Simulation summary

Q: What does r2SCAN meta-GGA give for silver at an interstitial site in tungsten-oxygen glass (25 at.% W and 75 at.% O) (E_F = E_VBM, μ_Ag = E(fcc Ag) per atom, average over sites) (remark: the same calculation in HSE06 failed its lab check; a learned potential made the glass)?
A: The E_f (q = +2) is -2.74 eV, the E_f (q = +1) is -2.18 eV, the E_f (q = 0) is 0.35 eV and the E_f (q = -1) is 3.08 eV.

Task: estimate the r2SCAN meta-GGA result for an indium-on-gallium antisite defect in indium-gallium-zinc-oxygen glass (14.3 at.% In, 14.3 at.% Ga, 14.3 at.% Zn and 57.1 at.% O) (mean over sites, Fermi level at the valence band's top, against tetragonal In and α-Ga) (remark: the same calculation in HSE06 failed its lab check; a learned potential made the glass).
Answer: E_f (q = +1) 1.40 eV and E_f (q = 0) 1.24 eV

Q: What does r2SCAN meta-GGA give for a phosphorus substitutional on nitrogen in Si3N4 glass (averaged over sites, E_F = E_VBM, chemical potentials from black P and the N2 molecule) (remark: the same calculation in HSE06 failed its lab check in oxides; a learned potential made the glass; a lower structure may be missing)?
A: The E_f (q = +1) is 3.24 eV, the E_f (q = 0) is 3.77 eV and the E_f (q = -1) is 6.26 eV.

Q: What does HSE06 hybrid DFT give for a fluorine substitutional on oxygen in indium-oxygen glass (40 at.% In and 60 at.% O) (average over sites, Fermi level at the valence band maximum, referenced to the F2 and O2 molecules) (remark: this method failed its lab check; a learned potential made the glass)?
A: The E_f (q = +1) is -3.40 eV.

Task: estimate the r2SCAN meta-GGA result for a tellurium substitutional on aluminum in aluminum-nitrogen glass (50 at.% Al and 50 at.% N) (site average, E_F = 0 at the valence band edge, reference phases: Te (trigonal), Al (fcc)) (remark: the same calculation in HSE06 failed its lab check in oxides; a learned potential made the glass).
Answer: E_f (q = +2) 5.50 eV, E_f (q = +1) 5.35 eV and E_f (q = 0) 7.08 eV

Task: estimate the r2SCAN meta-GGA result for lithium at an interstitial site in aluminum-hafnium-oxygen glass (25 at.% Al, 12.5 at.% Hf and 62.5 at.% O) (site-averaged, E_F at the VBM, referenced to bcc Li) (remark: the same calculation in HSE06 failed its lab check; a learned potential made the glass).
Answer: E_f (q = +1) -4.14 eV and E_f (q = 0) -0.03 eV

Task: estimate the r2SCAN meta-GGA result for sodium at an interstitial site in lanthanum-aluminum-oxygen glass (20 at.% La, 20 at.% Al and 60 at.% O) (site-averaged, E_F at the VBM, referenced to bcc Na) (remark: the same calculation in HSE06 failed its lab check; a learned potential made the glass).
Answer: E_f (q = +1) -2.65 eV and E_f (q = 0) 1.25 eV

Task: estimate the HSE06 hybrid DFT result for the oxygen self-interstitial in zirconium-silicon-oxygen glass (16.7 at.% Zr, 16.7 at.% Si and 66.7 at.% O) (arithmetic mean over sites, Fermi level at E_V, with respect to molecular O2) (remark: this method failed its lab check; a learned potential made the glass).
Answer: E_f (q = +1) -0.35 eV, E_f (q = 0) 0.95 eV, E_f (q = -1) 3.70 eV and E_f (q = -2) 5.25 eV